DFT results

Cu2 In2 Y1 Zr1 (space group P-6m2) | r2SCAN+SOC | conventional cell volume 122.3 Å³ | number of atoms in the cell 6 | volume per atom 20.39 Å³
In1 La1 Mg1 (space group P-62m) | r²SCAN | conventional cell volume 258.4 Å³ | number of formula units Z 3